First-principles data

Calculations on Cr2TiO8 (space group C2/c, monoclinic) with r²SCAN+rVV10 yield a B/G ratio of 1.47, a v_l of 3.21 km s⁻¹, a transverse sound velocity of 1.92 km s⁻¹, an average speed of sound of 2.12 km s⁻¹, a characteristic Debye temperature Θ of 264 K and a minimum lattice thermal conductivity κ_min of 0.68 W/mK.
Calculations on YIr2Si4 (space group Pnma, orthorhombic) with r²SCAN yield a lightness (L*) of 71, an a* value of -1, a color parameter b* of -1 and a CIELAB chroma C* of 1.
Calculations on Rb3VBr6 (space group P21/c, monoclinic) with r²SCAN+U+rVV10 yield an E_VBM − E_VBM(opposite spin) of 0.38 eV and a width of the fully spin-polarized energy window above the CBM of 1.23 eV.
With r²SCAN+rVV10 with HSE06 band edges, we obtain for Fm-3m ScN(100) contacted by Fm-3m Ag(100) (remark: this method failed a lab check: a barrier's change between two metals on one substrate) an n-type barrier height of -0.0270 eV and a p-type barrier height of 0.950 eV.
Calculations on Ba2YWO6 (space group P42/m, tetragonal) with r²SCAN+U yield a main component V_zz of the EFG tensor at Y of 5.41 ×10²¹ V/m² and an EFG asymmetry parameter η at the Y site of 0.50.
Calculations on Mg2LaZn2 (space group I4/mmm) with GGA-PBEsol (remark: without LO-TO splitting) yield a highest Γ-point phonon frequency of 268 1/cm.
With r²SCAN and r²SCAN+rVV10, we obtain for AgZnGaSe3 (space group Cm) a static dielectric constant κ of 10.3.
With r²SCAN shifted to the HSE06 gap, we obtain for RbMgBO3 (space group P213, cubic) a direct absorption edge (α = 10 μm⁻¹) of 7.71 eV, an α at 589 nm (direct transitions only) of 0.00 per μm and an ideal PCE at 0.5 μm absorber thickness (direct transitions only) of 0.0 %.
With r²SCAN, we obtain for La3NiPd2Sn3 (space group P-62m) an average interband contribution to Im(ε) in the 800–2500 nm range of 33.
Calculations on NaRbBi2Se4 (space group C2, monoclinic) with SevenNet-0 (machine-learned potential) yield a formation enthalpy of -0.71 eV per atom.
With r²SCAN, we obtain for AgZn3 (space group P-6m2, hexagonal) a B_0 of 98 GPa.
With r²SCAN+rVV10, we obtain for RbLiHg2Br6 (space group P1, triclinic) a formation enthalpy of -1.02 eV per atom.
Calculations on BaMgAgGe2 (space group I-4m2) with r²SCAN yield a ratio of absorption cross-section to particle volume for a small sphere suspended in water at wavelengths of 400 to 700 nm of 15 μm²/μm³ and a ratio of absorption cross-section to particle volume for a small sphere suspended in water at wavelengths of 700 to 1350 nm of 8.6 μm²/μm³.
Calculations on Ba4AuO (space group I41/a, tetragonal) with HSE06 yield a calculated band-gap energy of 0.00 eV.
With r²SCAN+U, we obtain for ThVO3 (space group Pnma, orthorhombic) a ρ of 8.69 g/cm3 and a signed distance to the hull of all other phases (positive above) of 85 meV per atom.
With r²SCAN+U, we obtain for Fe-langasite Ba3Fe3TaSi2O14 (at 600 kelvin) a single-grain lattice thermal conductivity κ_l (a axis, 100 nm grain) of 1.1 W/mK, a phonon thermal conductivity in the b direction inside one 100 nm grain of 1.1 W/mK and a lattice thermal conductivity along the c axis within a single 100 nm grain of 1.5 W/mK.
Calculations on FrAsBrF3 (space group C2/m, monoclinic) with r²SCAN yield a per-atom electron population of the occupied As(4s) states of 1.6, an occupied As 4s band center relative to the valence band maximum of -7.90 eV, a per-atom electron population of the occupied As(4p) states of 1.4, an occupied As 4p band center relative to the valence band maximum of -5.02 eV, a per-atom electron population of the occupied Br(4p) states of 5.6 and an occupied Br 4p band center relative to the valence band maximum of -0.73 eV.
With r²SCAN, we obtain for Dy3Cu4Sn4 (space group Immm, orthorhombic) an Im ε_inter at ħω = 3 eV of 18 and an Im ε_inter at ħω = 5 eV of 8.8.
Calculations on In4BAs5 (space group Imm2, orthorhombic) with HSE06 yield a calculated direct band gap of 0.364 eV and a reciprocal of the direction-averaged inverse hole effective mass of 0.063 m_0.
With r²SCAN+SOC, we obtain for Na2CaPbF6 (space group R3, rhombohedral) a hole-band spin splitting of 2 meV, a spin splitting Δ_CB of 30 meV and a spin-splitting parameter α of the conduction band of 0.26 eV Å.
Calculations on IrSF (space group P3m1, trigonal) (pressurized to 4 GPa) with SevenNet-l3i5+D3(BJ) (machine-learned potential) yield a lowest ω_opt(Γ) (< 0 if imaginary) of 180.7 1/cm.
Calculations on Li2ThBi2 (space group P-3m1, trigonal) (pressurized to 3 GPa) with HSE06 yield a change in cell volume of -6.345 %.
With HSE06, we obtain for Bi24V2O41 (space group P222, orthorhombic) a volume per atom of 16.4 Å³/atom.
With HSE06, we obtain for (SeOF3)(PF6) (space group Pnma, orthorhombic) a calculated band-gap energy of 4.27 eV.